DFT results

* hcp Al in P63/mmc, hexagonal: PBE+D3(BJ) volume of the conventional unit cell (2 atoms) 31.76 Å³
* Sc2MoO6 in P42/mnm: GGA-PBEsol unit-cell volume (Z = 2) 208.2 Å³
* elpasolite Cs2NaLuF6: SG4 unit cell volume (40 atoms) 733.3 Å³
* orthorhombic Ba1 O6 Sr1 Zr2 in Imm2, orthorhombic: r²SCAN volume of the conventional unit cell 288.0 Å³, number of formula units Z 2
* MgCdZnO3 in P4/nmm: r²SCAN volume of the unit cell (12 atoms) 130.9 Å³
* Ca3V2O8 in R-3c: r²SCAN unit cell volume (hexagonal axes) 3110 Å³, number of atoms in the cell 234
* tetragonal Ni1 Pd3 in I4/mmm, tetragonal: r²SCAN cell volume 225.8 Å³, number of formula units Z 4
* GeBi3SbS7 in P3m1: DFT-LDA unit cell volume 276.8 Å³, number of atoms in the cell 12
* Ti3SiN in Cmcm: r²SCAN conventional cell volume (20 atoms) 260.2 Å³, volume per atom 13.01 Å³
* cubic Al3 Fe5 in Im-3m, cubic: HSE unit cell volume (Z = 2) 210.0 Å³
* GeSi2 in C2/m: GFN1-xTB (tight binding) unit-cell volume (Z = 8) 543.9 Å³, volume per atom 22.66 Å³
* HfZrO4 in Pc: r²SCAN unit-cell volume (12 atoms) 140.0 Å³